W₃V₃B₄ in Amm2, #38 / r²SCAN / unscreened plasma energy of free electrons 4.20 eV / least unscreened plasma energy over polarisations 3.55 eV / sunlight absorbed by an opaque piece 40 % / daylight through a 10 nm film 18 % / width of hyperbolic range 0.00 eV / mean interband ε2 from 800 to 2500 nm 44
Sc5BS4 in I4/m / r²SCAN / bulk modulus 102 GPa
CdPb₄S₅ in I4, #79 / r2SCAN+rVV10+SOC / computed smallest direct gap 0.859 eV
HfPt2Cu in I4/mmm / vdW-DF3-opt2 / density of states within about 0.2 eV of the Fermi level 0.363 states/eV per atom / mean Fermi velocity 5.818 10⁵ m/s